First-principles data

C22H34N2Ni2O20 (P-1) | r2SCAN+rVV10 | C45: -3.4 GPa | C46: 3.4 GPa | C56: -0.2 GPa
C11H12Cl2 (P-1, No. 2) | r2SCAN+rVV10 | C24: -2.7 GPa | C25: -0.8 GPa | C26: 1.9 GPa | C34: -1.6 GPa | C35: -3.7 GPa | C36: 1.5 GPa
PdCaAs (I41md, No. 109) | r²SCAN | C11: 111 GPa | C12: 48.1 GPa | C13: 69.3 GPa | C33: 165 GPa | C44: 26.8 GPa | C66: 28.7 GPa
Sn2YGe (P4/mmm, No. 123) | r²SCAN | C11: 90.8 GPa | C12: 60.7 GPa | C13: 57.6 GPa | C33: 77.5 GPa | C44: 24.3 GPa | C66: 43.1 GPa
Ga2RuLa (Pnma, No. 62) | r²SCAN | C44: 60.9 GPa | C55: 20.5 GPa | C66: 60.2 GPa
VTe3 (P21/m, No. 11) | r2SCAN+rVV10 | C46: 2.9 GPa
Ga2Zn4Mg3 (C2/m, No. 12) | r²SCAN | C44: 29.2 GPa | C55: 36.1 GPa | C66: 38.2 GPa | C15: -19.3 GPa | C25: -10.7 GPa | C35: -5.2 GPa
In2HgTe2 (P21/m, No. 11) | r2SCAN+rVV10 (remark: elastically unstable) | C46: -0.8 GPa
Al8GaRh2 (C2/m, No. 12) | r²SCAN | C46: -4.5 GPa
Pt5Rh4 (I4/mmm, No. 139) | r²SCAN | C11: 398 GPa | C12: 144 GPa | C13: 194 GPa | C33: 338 GPa | C44: 127 GPa | C66: 72.9 GPa
Ga7Pd4Ca3 (C2/m, No. 12) | r²SCAN | C46: -2.3 GPa
CaLaMnTiO6 (Pc) | r2SCAN+U | C44: 100 GPa | C55: 99.8 GPa | C66: -111 GPa | C15: -11.9 GPa | C25: 6.3 GPa | C35: -8.7 GPa
SrCu2B2O6 (I4/mcm, No. 140) | r²SCAN | C11: 297 GPa | C12: 137 GPa | C13: 22.2 GPa | C33: 67.0 GPa | C44: 5.6 GPa | C66: 98.0 GPa
AlMn2Ag2S6 (C2/m, No. 12) | r²SCAN | C11: 123 GPa | C12: 42.3 GPa | C13: 46.8 GPa | C22: 132 GPa | C23: 39.4 GPa | C33: 97.3 GPa
La4SbAsS2 (P2/m) | r2SCAN+rVV10 | C44: 59.8 GPa | C55: 59.3 GPa | C66: 44.2 GPa | C15: -25.4 GPa | C25: 22.5 GPa | C35: 0.3 GPa
Al2GaY (P4/mmm, No. 123) | r²SCAN | C11: 168 GPa | C12: 41.7 GPa | C13: 34.0 GPa | C33: 144 GPa | C44: 58.9 GPa | C66: 59.3 GPa
PdBa2Sb2 (C2/m, No. 12) | r2SCAN+rVV10 | C11: 75.3 GPa | C12: 26.7 GPa | C13: 27.6 GPa | C22: 73.5 GPa | C23: 32.7 GPa | C33: 71.7 GPa
C15H12N6OPbS2 (P-1, No. 2) | r2SCAN+rVV10 | C11: 20.7 GPa | C12: 9.3 GPa | C13: 13.3 GPa | C22: 25.3 GPa | C23: 16.1 GPa | C33: 29.7 GPa
GaCuLa (C2/m, No. 12) | r²SCAN | C44: 21.1 GPa | C55: 21.1 GPa | C66: 33.9 GPa | C15: 12.9 GPa | C25: 6.5 GPa | C35: -0.8 GPa
Cu6PtPd2 (C2/m, No. 12) | r²SCAN | C11: 254 GPa | C12: 155 GPa | C13: 126 GPa | C22: 218 GPa | C23: 164 GPa | C33: 245 GPa
SnGa5 (Cmmm, No. 65) | r²SCAN | C11: 58.8 GPa | C12: 50.8 GPa | C13: 48.8 GPa | C22: 73.1 GPa | C23: 43.2 GPa | C33: 79.5 GPa
Ga4Au2Ca3 (C2/m, No. 12) | r²SCAN | C11: 105 GPa | C12: 51.8 GPa | C13: 28.9 GPa | C22: 120 GPa | C23: 45.1 GPa | C33: 101 GPa
CuRhBa (P-6m2, No. 187) | r²SCAN | C11: 116 GPa | C12: 67.7 GPa | C13: 33.4 GPa | C33: 86.2 GPa | C44: 19.5 GPa
InCuLaCa (F-43m, No. 216) | r²SCAN | C11: 61.2 GPa | C12: 40.7 GPa | C44: 29.2 GPa